First-principles data

At the r2SCAN+rVV10 level, the Sr-Ca-Pt compound SrCa₃Pt (No. 31) shows an electronic density of states N(E_F) with SO coupling of 0.61 per eV per atom.
At the r2SCAN+rVV10 level, Y₅BTe₄ (No. 79) shows an electronic density of states N(E_F) with SO coupling of 0.40 per eV per atom.
At the r²SCAN level, the Ba-Pd-Zn-Sn compound Ba₂Pd₄Zn₃Sn (No. 115) shows an electronic density of states N(E_F) with SO coupling of 0.50 per eV per atom.
According to r²SCAN, the Sc-Co-Rh-Sn compound ScCoRhSn (No. 216) has an electronic density of states N(E_F) with SO coupling of 0.28 per eV per atom.
At the r²SCAN level, the Mg-Au compound Mg₃Au₂ (No. 164) shows an electronic density of states N(E_F) with SO coupling of 0.43 per eV per atom.
At the r²SCAN level, the Hf-Mo-Ga compound HfMoGa₂ (No. 62) shows an electronic density of states N(E_F) with SO coupling of 0.39 per eV per atom.
At the r²SCAN level, Nb2VSb (Ama2) shows an electronic density of states N(E_F) with SO coupling of 0.39 per eV per atom.
At the r²SCAN level, the Ta-V-Mo compound TaVMo₂ (No. 123) shows an electronic density of states N(E_F) with SO coupling of 0.61 per eV per atom.